Simulation summary

- hexagonal NdSnZn (space group P63/mmc, hexagonal): r2SCAN meta-GGA unscreened plasma energy of free electrons 2.14 eV, least unscreened plasma energy over polarisations 1.42 eV, lowest plasmon 13.13 eV, sunlight absorbed by an opaque piece 48 %, daylight through a 10 nm film 25 %, width of hyperbolic range 0.04 eV